First-principles data

According to PBEsol+D3(BJ), CsBa2PI2 (space group P-6m2) has a volume of the unit cell of 242.6 Å³ and a number of atoms in the cell of 6.
At the r2SCAN meta-GGA level, Ca3Zn (space group Cmcm) shows a unit cell volume of 549.0 Å³ and a number of formula units Z of 4.
At the r2SCAN+rVV10 level, monoclinic KAgBiCl<sub>5</sub> (space group C2/c) shows a volume of the unit cell (32 atoms) of 943.4 Å³.
According to DFT (PBE), cubic V<sub>6</sub>Rh<sub>7</sub>Ga<sub>16</sub> (space group Fm-3m) has a cell volume of 1785 Å³ and a number of formula units Z of 4.
At the r2SCAN+rVV10 level, monoclinic Hg<sub>6</sub>Tl<sub>2</sub>Te (space group C2/c) shows a unit cell volume (36 atoms) of 1025 Å³ and a volume per atom of 28.47 Å³.
At the r2SCAN+U level, monoclinic Ag<sub>2</sub>CuMnO<sub>4</sub> (space group P2/m) shows a unit cell volume of 95.92 Å³ and a number of formula units Z of 1.
At the r2SCAN meta-GGA level, hexagonal RhSCl (space group P6<sub>3</sub>mc) shows a conventional cell volume of 122.9 Å³ and a number of formula units Z of 2.
At the DFT (PBEsol) level, orthorhombic MnNi<sub>5</sub>Ga<sub>6</sub> (space group Immm) (remark: not the ground state) shows a unit cell volume (24 atoms) of 287.4 Å³.
According to HSE12s+SOC, WNb4CN4 (space group P-6m2, No. 187) has a volume of the conventional unit cell (Z = 1) of 105.7 Å³.
According to DFT (PBE), tetragonal LaB<sub>2</sub>C<sub>2</sub> (space group P4/mbm) has a conventional cell volume of 116.2 Å³ and a number of formula units Z of 2.
At the r2SCAN+U level, rhombohedral ordered CrBr<sub>1.5</sub>Cl<sub>1.5</sub> (space group R32) shows a unit cell volume (hexagonal axes) of 574.1 Å³ and a number of atoms in the cell of 24.
According to HSE06 hybrid DFT, MgZn3SeSTe2 (space group C2) has a unit cell volume of 829.1 Å³ and a number of formula units Z of 4.
According to DFT (PBEsol), monoclinic HfTi<sub>3</sub>O<sub>8</sub> (space group C2/m) has a unit cell volume of 260.0 Å³ and a number of formula units Z of 2.
According to revTPSS, boron trisulfide-I (remark: it relaxed far from the starting structure) has a volume of the unit cell of 1341 Å³ and a number of atoms in the cell of 40.
According to r2SCAN meta-GGA, BiTh2TaO8 (space group I-42m) has a conventional cell volume of 343.2 Å³ and a number of formula units Z of 2.
According to DFT (PBEsol), tetragonal MgHg<sub>2</sub>ZnS<sub>4</sub> (space group I-42m) has a unit cell volume of 367.2 Å³ and a number of atoms in the cell of 16.